DFT results

When Bi₂Sr₂O₂S₃ [C2/m] is calculated with HSE06 + SOC, the undoped electrical conductivity over relaxation time along the best-conducting direction at 900 K is 0.00066 ×10¹⁸ per Ω m s, the intrinsic conductivity per relaxation time σ/τ at 900 K along the second most conductive axis is 0.00040 ×10¹⁸ per Ω m s and the σ/τ (no doping, third principal direction, T = 900 K) is 7.5e-05 ×10¹⁸ per Ω m s.

When Tl2TeI2Br4 [I4/m] is calculated with r²SCAN+rVV10, the ΔH_f is -0.59 eV per atom.

We ran DFT (r2SCAN) on In₃PdCa₄ [P4/mmm] and found that its 4d-projected electron count per Pd site in the occupied bands is 9.7, its palladium 4d band centre (filled states only, Fermi level at zero) is -2.67 eV, its 5s-projected electron count per In site in the occupied bands is 1.6, its indium 5s band centre (filled states only, Fermi level at zero) is -5.28 eV, its 5p-projected electron count per In site in the occupied bands is 2.7 and its indium 5p band centre (filled states only, Fermi level at zero) is -1.59 eV.

When Mg₃CuK₄F₁₂ [Im3̄m] is calculated with hybrid DFT (HSE06), the theoretical band-gap energy is 4.48 eV.